Calculated properties

We ran r²SCAN on Ti3AuCN (No. 164) and found that its E_hull is 46 meV per atom, its cohesive energy of the solid is 6.14 eV per atom, its DOS(EF) is 0.28 per eV per atom, its bare Sommerfeld coefficient is 4.02 mJ/(mol K²), its density ρ is 8.21 g/cc and its E_form (SOC) is -1.166 eV per atom.
When PdSn3 with Ga on 10 of 24 Sn sites is calculated with r²SCAN, the volume change vs. the unreacted elements is -4.85 %, the heat of formation is -0.292 eV/atom and the formation energy relative to competing phases is 0.044 eV/atom.
We ran r²SCAN+U on KV(SO4)2 (No. 148) and found that its S_vib(50 K) is 20 J/(mol K), its S_vib(100 K) is 65 J/(mol K), its S_vib(200 K) is 149 J/(mol K), its S_vib(298 K) is 218 J/(mol K), its S_vib(600 K) is 378 J/(mol K) and its S_vib(1000 K) is 517 J/(mol K).
When CaFeIrGe2 (I-4m2) is calculated with PBEsol+DMFT, the Sommerfeld coefficient is 16.935 mJ/(mol K²).
We ran r²SCAN on Pd5Al with Fe on 6 of 20 Pd sites and Sn on 1 of 4 Al sites (remark: it fails the test of stability) and found that its volume change vs. the unreacted elements is -2.49 %, its heat of formation is -0.342 eV/atom and its formation energy relative to competing phases is 0.11 eV/atom.
When Ag3Sn alloyed with Zn at 7 of 18 Ag positions is calculated with r²SCAN (remark: it fails the test of stability), the volume change vs. the unreacted elements is -0.952 %, the heat of formation is 0.0537 eV/atom and the formation energy relative to competing phases is 0.076 eV/atom.
We ran PBEsol+DMFT on ScCo2Ga2 (No. 139) and found that its Sommerfeld coefficient is 8.335 mJ/(mol K²).
We ran PBEsol+DMFT on NiAgAl2 (No. 225) and found that its Sommerfeld coefficient is 2.316 mJ/(mol K²).